Simulation summary

With r²SCAN, we obtain for barium platinum titanium oxide (Ba6PtTi5O18) (P3m1) a bulk modulus of 131 GPa.
With r²SCAN, we obtain for niobium tungsten silicide (NbWSi4) (C2/m) a bulk modulus of 205 GPa.
Calculations on Ca4Sb2S (I-42d) with r2SCAN and r2SCAN+rVV10 (remark: signs depend on the cell's orientation) yield an ions' part of the Pockels coefficient (r63) of -2.80 pm/V and an ions' part of the Pockels coefficient (r41) of -0.62 pm/V.
With r2SCAN+rVV10, we obtain for a hexagonal TaS2(0001)/triclinic HfZrO4(101) [baddeleyite (-101)] junction (remark: this method failed a lab check: work of separation) a work of separation of 0.55 J/m².
With r²SCAN, we obtain for ScCu4Zn8 intermetallic (I4/mmm) an elastic constant (C11) of 216 GPa, an elastic constant (C12) of 55.1 GPa, an elastic constant (C13) of 77.1 GPa, an elastic constant (C33) of 180 GPa, an elastic constant (C44) of 42.5 GPa and an elastic constant (C66) of 27.0 GPa.
Calculations on the cubic ZnAl2O4(111)/orthorhombic BiNbO4(010) heterojunction with r2SCAN+rVV10 with HSE06 band edges yield a conduction offset (film less substrate) of 1.74 eV.
With r2SCAN+rVV10, we obtain for potassium sodium gallium arsenide (K2NaGaAs2) (Ibam) an electron mass (along c) of 0.19 m_e, an electron mass (along a) of 0.21 m_e and an electron mass (along b) of 0.23 m_e.
Calculations on yttrium silicide (Y8Si11) (Imm2) with r²SCAN yield an energy of formation of -0.79 eV per atom.
With r²SCAN, we obtain for Ti6TaAl5 intermetallic (Cmmm) a states at the Fermi level of 0.79 per eV per atom.
Calculations on Sr2BN2Br (R-3m) with GW (G₀W₀@r2SCAN) yield a computed least direct gap of 4.76 eV, a quasiparticle weight at valence top of 0.78, a quasiparticle weight at conduction bottom of 0.85, a computed band gap with spin-orbit coupling of 4.31 eV and a computed least direct gap with spin-orbit coupling of 4.76 eV.
Calculations on MgV2O6 (C2/m) with r²SCAN yield a lowest optical phonon at the zone centre (negative if imaginary) of 106.4 cm⁻¹.
With a dielectric-dependent hybrid + spin-orbit coupling, we obtain for β-Al0.25Ga1.75O3/β-Al1.25In0.5Ga0.25O3 on β-Ga2O3(010) an electron barrier from the first layer into the second of 0.185 eV, a computed first layer's gap of 5.240 eV and a computed second layer's gap of 5.590 eV.
Calculations on TiCu5 (Cmmm) with EAM (force field) (remark: doubtful: it relaxed to a cell whose proportions differ from the given one's by over 8%) yield an elastic Debye temperature of 251.9 K.
With r²SCAN, we obtain for ScNi4Ag intermetallic (F-43m) a plasma frequency of 3.09 eV, a rms Fermi velocity of 2.41 ×10⁵ m/s, a resistivity times mean free path of 15.9 ×10⁻¹⁶ Ω m² and a spin polarisation of current of 16 %.
Calculations on Hg4SeTe3 (P-4m2) with M06 (remark: doubtful: the k-mesh, or the interpolation on it, may be too coarse) yield a computed widest gap near the Fermi level of 1.093 eV and a computed gap between filled and empty levels of 1.093 eV.
Calculations on TiCoPd intermetallic (C2/m) with r²SCAN yield an elastic constant (C46) of -11.0 GPa.
Calculations on C3H3FN2O3 (P21/m) with r2SCAN+D3(BJ) yield a shear modulus (Hill average) of 3.91 GPa, a Young's modulus (Hill average) of 10.42 GPa and a Poisson's ratio (Hill average) of 0.334.
Calculations on SiP2O7 (P21/c) with r²SCAN yield an electron Frohlich coupling of 1.81, an electron polaron binding of 197 meV, an electron polaron mass of 0.71 m_e, a hole Frohlich coupling of 4.44, a hole polaron binding of 506 meV and a mean longitudinal polar phonon of 107 meV.
Calculations on CoAl(110) deposited on ZrO2(210) (polar orthorhombic hafnia type) with r2SCAN+rVV10 (remark: this method failed a lab check: a work of adhesion's change between two substrates) yield a work of separation of 1.35 J/m², a work of adhesion (at most twice the metal's surface energy) of 1.35 J/m² and a contact angle of 120 degrees.
With r²SCAN, we obtain for ScTi4In5 intermetallic (P4/mmm) a shear modulus of 59.1 GPa, a Young's modulus of 146 GPa, a Poisson ratio of 0.24, a density of 6.82 g/cm³, a hydrostatic bulk modulus of 92.3 GPa and a universal anisotropy index of 0.35.
Measurements on KPO3 (phase not stated) find a density of 2.393 g/cm³. With r²SCAN, we obtain for potassium Kurrol's salt (KPO3) (P21/c) an energy above hull of 0.0 meV/atom, a cohesive energy of 5.00 eV/atom and a density of 2.42 g/cm³.
With r²SCAN, we obtain for Hf on In2AsP(110) an interface energy of -1.61 J/m².
With r2SCAN+rVV10, we obtain for K3TlPu2S6 (C2/m) an electron mass (at 3° from a) of 5.6 m_e and an electron mass (along b) of 25 m_e.
With r2SCAN + spin-orbit coupling, we obtain for Ag2SiS3 (Cmc21) a undoped Seebeck coefficient with scattering by density of states (900 K) of -929 μV/K.